DFT-LDA predicts that GeSi₃C₃Sn (Pm, no. 6) has a volume of the conventional unit cell (Z = 1) of 109.2 Å³. r²SCAN+rVV10 gives Hf₂SSeTe₂ (Pm, no. 6) a unit cell volume of 164.2 Å³ and a number of formula units Z of 1. DFT (PBE) gives GaLi₃ (Fm3̄m, no. 225) a unit cell volume (16 atoms) of 256.3 Å³. PET-OMat-S (machine-learned potential) gives Ti₅Co₆Ta (Cmmm, no. 65) a cell volume of 324.5 Å³ and a number of formula units Z of 2. DFT (PBEsol) gives FeTi₄ (I4/m, no. 87) a volume of the conventional unit cell (10 atoms) of 147.6 Å³ and a volume per atom of 14.76 Å³. DFT (PBE) gives thallium bismuth sulfide (R3̄m, no. 166) a cell volume V (hexagonal axes) of 334.7 Å³ and a number of atoms in the cell of 12. DFT (r2SCAN) gives TlSr2AtO6 (R3) a volume of the unit cell (hexagonal axes, Z = 3) of 465.6 Å³. r²SCAN+rVV10 gives Sc₅GeTe₄ (I4/m, no. 87) a cell volume V of 487.8 Å³ and a number of atoms in the cell of 20. MACE-MPA-0 (machine-learned potential) gives rock-salt neodymium monoselenide a volume of the conventional unit cell (8 atoms) of 213.7 Å³. hybrid DFT (HSE06) predicts that Ag2CoSiTe4 (I-4) (remark: not the ground state) has a cell volume (Z = 2) of 476.4 Å³. PET-OMAD-S (machine-learned potential) predicts that Mg₃Zn (P6̄m2, no. 187) has a cell volume V of 80.40 Å³, a number of formula units Z of 1 and a volume per atom of 20.10 Å³. r²SCAN+rVV10 predicts that Bi₂TeSe₅ (P3̄, no. 147) has a volume of the conventional unit cell of 697.9 Å³ and a number of atoms in the cell of 24. hybrid DFT (HSE06) gives Rb2PdCl3I (Amm2) a unit cell volume of 508.9 Å³, a number of formula units Z of 2 and a volume per atom of 36.35 Å³. r²SCAN+rVV10 gives BiScSe₂Te (R3m, no. 160) a cell volume V (hexagonal axes) of 425.3 Å³, a number of atoms in the cell of 15 and a volume per atom of 28.36 Å³. r²SCAN+U gives andradite garnet Fe₂Ca₃Si₃O₁₂ a volume of the conventional unit cell (Z = 8) of 1758 Å³ and a volume per atom of 10.99 Å³. AM05 predicts that Pd₄OsSc₅ (P4/mmm, no. 123) has a cell volume of 171.5 Å³ and a number of atoms in the cell of 10.